First-principles data

Mg3Al3Sb3SO2 (space group No. 8) by HSEsol → cell volume V (24 atoms) 522.7 Å³
cadmium zinc oxide (CdZnO2) (space group No. 36) by DFT-r2SCAN → cell volume V 206.3 Å³, number of formula units Z 4, volume per atom 12.90 Å³
ScTi2Mn (space group P63/mmc) by DFT-r2SCAN → cell volume V 147.9 Å³, number of atoms in the cell 8
silver manganese aluminum telluride (AgMnAlTe3) (space group No. 1) by SevenNet-l3i5 (machine-learned potential) → cell volume V 189.0 Å³, number of formula units Z 1
barium silver vanadium sulfide (BaAg2VS4) (space group No. 23) by BEEF-vdW → cell volume V 394.8 Å³, number of atoms in the cell 16
Hg2MnAs2O9 (space group I4cm) by PBE+U → cell volume V 914.5 Å³, number of atoms in the cell 56, volume per atom 16.33 Å³
NiCu12Ga3 intermetallic (space group No. 123) by DFT-r2SCAN → cell volume V 189.8 Å³, number of atoms in the cell 16
potassium barium vanadium oxide (K2BaV4O12) (space group No. 82) by PBE+U → cell volume V 709.5 Å³, number of formula units Z 2, volume per atom 18.67 Å³
zinc blende MgTe by DFT-PBEsol → cell volume V (Z = 4) 266.6 Å³
zirconium boride (Zr2B) (space group No. 187) by DFT-r2SCAN → cell volume V 202.6 Å³, number of formula units Z 4
sodium thallium iron chloride (NaTlFe2Cl8) (space group No. 12) by r²SCAN+U+rVV10 → cell volume V (Z = 2) 681.4 Å³
Cd2SeTe (space group R3m) by DFT (LDA) → cell volume V (hexagonal axes) 723.5 Å³, number of atoms in the cell 24
InAg3O2 (space group Cmce) by PET-OMat-S (machine-learned potential) (remark: doubtful: it relaxed to a cell whose proportions differ from the given one's by over 8%) → cell volume V (Z = 4) 484.2 Å³
MgPtIn intermetallic (space group No. 216) by r²SCAN+D3(BJ)-ATM → cell volume V (12 atoms) 249.7 Å³
tungsten aluminum sulfide (WAlS4) (space group No. 12) by DFT-r2SCAN → cell volume V (Z = 4) 456.0 Å³, volume per atom 19.00 Å³
lead mercury zinc telluride (PbHg2ZnTe4) (space group No. 160) by WC → cell volume V (hexagonal axes, 24 atoms) 836.3 Å³
ZrTiN2 (space group C2/m) by DFT-HSE06 → cell volume V 85.89 Å³, number of formula units Z 2
La2CCl2 (space group No. 164) by r²SCAN+rVV10 → cell volume V 129.9 Å³, number of formula units Z 1
K4(CO3)(O2) (space group No. 11) by DFT-PBEsol → cell volume V (20 atoms) 374.8 Å³
C9H15NO8 (space group No. 4) by r²SCAN+rVV10 → cell volume V 543.2 Å³, number of formula units Z 2
platinum germanide (Pt3Ge) (space group No. 12) by DFT-r2SCAN → cell volume V 245.9 Å³, number of atoms in the cell 16
Cu2CdGeS2Te2 (space group No. 1) by DFT-PBEsol → cell volume V (Z = 2) 375.3 Å³
KRbCl4F2 (space group No. 123) by DFT-r2SCAN → cell volume V 205.4 Å³, number of formula units Z 1, volume per atom 25.67 Å³
Mg2BeCd2HgTe6 (space group No. 6) by DFT-PBEsol → cell volume V 380.3 Å³, number of formula units Z 1
In4Sn3Pb intermetallic (space group No. 121) by MACE-MPA-0 (machine-learned potential) → cell volume V (16 atoms) 460.0 Å³
In2AlAs2Sb (space group Cm) by DFT-PBEsol → cell volume V (Z = 2) 338.2 Å³
Magnéli phase V5O9 by PBE0 → cell volume V 283.4 Å³, number of formula units Z 2
cadmium tin antimonide (CdSnSb2) (space group No. 122) by DFT-PBEsol → cell volume V (Z = 4) 548.3 Å³
platinum nickel silicide (PtNiSi) (space group No. 131) by DFT-r2SCAN → cell volume V 83.69 Å³, number of formula units Z 2
SrTeO4 (space group No. 166) by DFT-r2SCAN → cell volume V (hexagonal axes, Z = 3) 228.6 Å³
lead titanium tin oxide (Pb2TiSnO6) (space group No. 123) by DFT-PBE → cell volume V 132.1 Å³, number of formula units Z 1
V2SSe3 (space group P-3m1) by PBE+D3(BJ) → cell volume V 222.4 Å³, number of formula units Z 2